First-principles data

ZnCN2 (Cm) | r2SCAN+D4 | density 3.61 g/cm^3
LaFe$_{2}$P$_{2}$ (I4/mmm, No. 139) | r2SCAN+rVV10 | density 6.22 g/cm^3 | energy above the lowest-energy combination of other phases 6 meV per atom | E$_{coh}$ per atom 5.16 eV/atom | electronic density of states at the Fermi level N(E$_{F}$) 0.43 per eV per atom
Na$_{5}$EuO$_{4}$ (P$\bar{4}$2m, No. 111) | r2SCAN meta-GGA | density 3.51 g/cm^3 | energy above the lowest-energy combination of other phases 190 meV per atom | E$_{coh}$ per atom 3.55 eV/atom
H$_{2}$SeO$_{4}$ (P$\bar{4}$, No. 81) | r2SCAN+rVV10 | density 2.95 g/cm^3 | energy above the lowest-energy combination of other phases 59 meV per atom | E$_{coh}$ per atom 3.42 eV/atom [lab value: H2SeO4 (P212121): density 3 g/cm³]
LiSrSb (F$\bar{4}$3m, No. 216) | DFT-LDA | density 3.80 g/cm^3
Ti2CrB6 (P6/mmm) | r2SCAN meta-GGA | density 4.73 g/cm^3 | energy above the lowest-energy combination of other phases 12 meV per atom | E$_{coh}$ per atom 6.40 eV/atom | electronic density of states at the Fermi level N(E$_{F}$) 0.18 per eV per atom
RuSb$_{2}$Te (P2$_{1}$/c, No. 14) | r2SCAN meta-GGA | density 7.70 g/cm^3 | energy above the lowest-energy combination of other phases -42 meV per atom | E$_{coh}$ per atom 3.72 eV/atom
Cs2Hg3Te4 (Pbcn) | r2SCAN+rVV10 | density 6.76 g/cm^3 | energy above the lowest-energy combination of other phases -23 meV per atom | E$_{coh}$ per atom 2.17 eV/atom
Tb$_{2}$RuS$_{4}$ (Pbam, No. 55) | r2SCAN meta-GGA | density 6.48 g/cm^3 | energy above the lowest-energy combination of other phases 162 meV per atom
Y$_{2}$Co$_{2}$Ga (Immm, No. 71) | r2SCAN meta-GGA | density 6.44 g/cm^3 | E$_{coh}$ per atom 4.43 eV/atom | electronic density of states at the Fermi level N(E$_{F}$) 0.35 per eV per atom
SrSiF$_{6}$ (R$\bar{3}$m, No. 166) | r2SCAN meta-GGA | density 4.10 g/cm^3 | energy above the lowest-energy combination of other phases -106 meV per atom | E$_{coh}$ per atom 5.28 eV/atom
Na$_{6}$BiSb (P4/nmm, No. 129) | r2SCAN+rVV10 | density 3.70 g/cm^3 | energy above the lowest-energy combination of other phases 13 meV per atom | E$_{coh}$ per atom 2.03 eV/atom
Th$_{2}$Ta$_{6}$O$_{19}$ (P6$_{3}$/mcm, No. 193) | r2SCAN meta-GGA | density 8.71 g/cm^3 | energy above the lowest-energy combination of other phases 33 meV per atom | E$_{coh}$ per atom 7.52 eV/atom
WOCl$_{3}$ (P4$_{2}$/n, No. 86) | r2SCAN+rVV10 | density 4.69 g/cm^3 | energy above the lowest-energy combination of other phases -15 meV per atom | E$_{coh}$ per atom 4.52 eV/atom
La$_{3}$Co$_{2}$N$_{4}$ (I4/mmm, No. 139) | r2SCAN meta-GGA | density 6.56 g/cm^3 | energy above the lowest-energy combination of other phases 173 meV per atom | E$_{coh}$ per atom 5.36 eV/atom | electronic density of states at the Fermi level N(E$_{F}$) 0.38 per eV per atom
Sc$_{2}$MoC$_{2}$N (P6$_{3}$/mmc, No. 194) | r2SCAN meta-GGA | density 5.55 g/cm^3 | energy above the lowest-energy combination of other phases 14 meV per atom | E$_{coh}$ per atom 6.64 eV/atom | electronic density of states at the Fermi level N(E$_{F}$) 0.58 per eV per atom